| Crystal | Space group | Theory | E_above_hull [meV/atom] | E_coh [eV/atom] | Density of states at the Fermi level [per eV per atom] | Bare Sommerfeld coefficient [mJ/(mol K²)] | Crystal density [g/cc] | ΔH_f (incl. SOC) [eV/atom] |
|---|---|---|---|---|---|---|---|---|
| La4AgAu3 | Pm | DFT (r2SCAN) | 1 | 4.35 | 0.69 | 13.04 | 9.35 | -0.763 |